Calculated properties

Calculations on BaCo4Sb2O12 in I4/m (at 600 K) with r2SCAN+U yield a lattice thermal conductivity within one 100 nm grain (a) of 3.1 W/(m K), a lattice thermal conductivity within one 100 nm grain (b) of 3.1 W/(m K) and a lattice thermal conductivity within one 100 nm grain (c) of 6.6 W/(m K).
With HSE06+SOC, we obtain for hole carriers in calcium hafnium zirconium nitride (Ca3HfZr2N6) in C2/m a Seebeck coefficient at 300 K (doping 1e+18 per cm³) of 431 μV/K, a Seebeck coefficient at 300 K (doping 1e+19 per cm³) of 247 μV/K, a Seebeck coefficient at 300 K (doping 1e+20 per cm³) of 107 μV/K and a Seebeck coefficient at 300 K (doping 1e+21 per cm³) of 35 μV/K.
Calculations on AlB2-type TaB2 in P6/mmm with DFT-LDA yield a density of 12.67 g/cm³, an energy above competing phases of 29 meV/atom and a states at Fermi level of 0.31 per eV per atom. In the lab, it shows a density of 12.38 g/cm³.
With r²SCAN, we obtain for barium palladium oxide (BaPdO2) in Cmcm a quadrupole coupling size (O) of 5.43 MHz and a highest NQR line (O) of 1.62 MHz.
With r²SCAN, we obtain for the Sc-Ag-Zn compound Sc4AgZn5 in P4/mmm an elastic constant (C11) of 122 GPa, an elastic constant (C12) of 69.4 GPa, an elastic constant (C13) of 65.4 GPa, an elastic constant (C33) of 128 GPa, an elastic constant (C44) of 69.8 GPa and an elastic constant (C66) of 76.3 GPa.
Calculations on the (11-21) facet of Ho-Cu-Al compound HoCuAl in P-62m (Al termination above Cu) with r²SCAN yield a work function of 4.08 eV.
With r2SCAN, against HSE06's band edges, we obtain for Rh_Si in beta-SiC a defect's donor level, below the conduction-band bottom of 0.71 eV and a defect's deepest level, from the nearer band edge of 0.71 eV.
Calculations on Cs9Fe2Se7 in P213 with r2SCAN+rVV10 yield a volume of 38.5 Å³/atom.